Computed values

Compound & Symmetry & System & Method & Remark & Result & experiment \\
\hline
Ba1 Li2 Si1 & Pmmn & - & r2SCAN+SOC & The undoped crystal's own electrons and holes change the coefficient by 10 μV/K or more up to 10²⁰ per cm³ at 300 K, up to 10²⁰ at 600 K and up to 10²⁰ at 900 K, and the second set's often at heavier doping and lower temperature too. Those values hang on the overlap, and on giving electrons and holes the same relaxation time. r2SCAN can close a real gap. HSE06 gives these bands no gap & relaxation-time-normalized electrical conductivity of the undoped crystal parallel to the c axis at 300 K 11 ×10¹⁸ per Ω m s; relaxation-time-normalized electrical conductivity of the undoped crystal parallel to the c axis at 600 K 12 ×10¹⁸ per Ω m s; relaxation-time-normalized electrical conductivity of the undoped crystal parallel to the c axis at 900 K 14 ×10¹⁸ per Ω m s & - \\
Ge(100) [Fd3̄m]/Ba₂MgWO₆(100) [Fm3̄m] heterojunction & - & - & r2SCAN+rVV10 with HSE06 band edges & - & valence band offset ΔEv (positive if lower in the substrate) 3.19 eV; conduction band offset ΔEc (positive if lower in the substrate) -0.427 eV & - \\
Sn2 Y1 & I4₁/amd & - & DFT (LDA) & - & density of states within about 0.2 eV of the Fermi energy 0.454 states/eV per atom & - \\
BiTaO4 & Pnna & - & DFT (r2SCAN) & - & axial thermal expansivity (1/a)(da/dT) at 300 K 4.7 ppm/°C; thermal expansion coefficient along the b axis at 300 K 2.8 ppm/°C; coefficient of thermal expansion (CTE) in the c direction at 300 K 2.5 ppm/°C & - \\
Hf2 Pd3 Zn1 & P4mm & - & DFT (r2SCAN) & - & volume per atom 16.8 Å^3/atom & - \\
2H-GaS & - & - & r2SCAN+rVV10 & - & pressure coefficient of the band gap dE_g/dP -154 meV/GPa; calculated ∂Eg/∂(ln V) 4.55 eV; calculated derivative of the smallest direct gap with respect to ln V 0.48 eV; B 29.6 GPa & bulk modulus = 37 GPa \\
Al1 Li1 Se2 & Pna2₁ & negative charge carriers (e⁻) & r2SCAN+SOC & - & Seebeck coefficient (1e+18 cm⁻³ doping, 600 K) -572 μV/K; Seebeck coefficient (1e+19 cm⁻³ doping, 600 K) -384 μV/K; Seebeck coefficient (1e+20 cm⁻³ doping, 600 K) -238 μV/K; Seebeck coefficient (1e+21 cm⁻³ doping, 600 K) -101 μV/K & - \\
Bi2 Po3 & - & 2D sheet, 180°-twisted bilayer with Po directly above non-interfacial Po & DFT (LDA) & doubtful & electron affinity 4.66 eV & - \\